Simulation summary

## cubic AuScZn₂ (space group No. 225)
PET-MAD-S 1.6 (machine-learned potential) results
cell volume (Z = 4): 257.1 Å³

## hexagonal TaW₂ (space group No. 194)
HSE06 results
cell volume (Z = 4): 207.3 Å³

## cubic Rb₂LiFeF₆ (space group No. 225)
r2SCAN+U results
cell volume (40 atoms): 551.6 Å³
volume per atom: 13.79 Å³

## Ge2STe (space group Cm)
PET-OMAD-S (machine-learned potential) results
cell volume (8 atoms): 184.4 Å³
volume per atom: 23.05 Å³

## Li4Rh2MgPb (space group R3m)
MACE-MPA-0 (machine-learned potential) results
cell volume (hexagonal axes, 24 atoms): 385.7 Å³

## KTlGe2H6 (space group Pm)
PBEsol results
cell volume (10 atoms): 158.6 Å³

## cubic MnGa (space group No. 221)
PBEsol results
cell volume: 24.68 Å³
number of atoms in the cell: 2

## La2Pd2O3N (space group Fmmm)
MACE-MPA-0 (machine-learned potential) results
cell volume (Z = 4): 461.8 Å³
volume per atom: 14.43 Å³

## rhombohedral Sc₄HfN₅ (space group No. 166)
r2SCAN results
cell volume (hexagonal axes, 30 atoms): 342.3 Å³

## Co2IrAl4 (space group R-3m)
optPBE-vdW results
cell volume (hexagonal axes): 289.7 Å³
number of atoms in the cell: 21

## orthorhombic Ti₂NbMoAl₁₂ (space group No. 47)
PET-OMAD-S (machine-learned potential) results
cell volume (Z = 1): 245.4 Å³

## In3Al2As2Bi3 (space group Imm2)
PET-OMAD-S+D3(BJ) (machine-learned potential) results
cell volume (Z = 2): 606.2 Å³

## tetragonal BaSnTe₂ (space group No. 123)
PBEsol results
cell volume: 148.4 Å³
number of formula units Z: 1
volume per atom: 37.09 Å³

## cubic Co₇Ge (space group No. 225)
r2SCAN results
cell volume (Z = 4): 357.4 Å³

## alpha-SrSiO₃ (space group No. 15)
r2SCAN0 results
cell volume (60 atoms): 883.2 Å³

## triclinic Mg₃ZnBi₂Sb₂N₈ (space group No. 1)
HSE06 results
cell volume: 237.6 Å³
number of formula units Z: 1
volume per atom: 14.85 Å³

## TaRu3 (space group Pm-3m)
PBE results
cell volume (Z = 1): 59.18 Å³

## monoclinic PtPdCo₂Si₂Ge₂ (space group No. 6)
PBE results
cell volume (8 atoms): 113.5 Å³

## monoclinic CuSi₃ (space group No. 12)
r2SCAN results
cell volume (160 atoms): 2808 Å³

## orthorhombic K₃Yb(BO₃)₂ (space group No. 58)
r2SCAN results
cell volume (24 atoms): 345.1 Å³

## Zr4CN3 (space group Pm-3m)
PBEsol results
cell volume (8 atoms): 96.18 Å³

## TiCuAl (space group F-43m)
r2SCAN results
cell volume: 193.0 Å³
number of formula units Z: 4

## tetragonal LiIrGe₄ (space group No. 140)
r2SCAN results
cell volume (24 atoms): 378.7 Å³
volume per atom: 15.78 Å³

## monoclinic BiSbTe₃ (space group No. 10)
r2SCAN+D4 results
cell volume (10 atoms): 342.4 Å³